InGaAl2O6 (R3)
functional: LDA
volume of the unit cell (hexagonal axes): 283.3 Å³
number of formula units Z: 3
volume per atom: 9.442 Å³

monoclinic Sc5Mo2 (C2/m)
functional: r²SCAN
volume of the unit cell (14 atoms): 291.3 Å³
volume per atom: 20.81 Å³

t-LaVO4
functional: SOGGA
volume of the unit cell (24 atoms): 356.3 Å³

triclinic NaMnP2O7 (P1)
functional: r2SCAN+U
volume of the unit cell (Z = 1): 122.0 Å³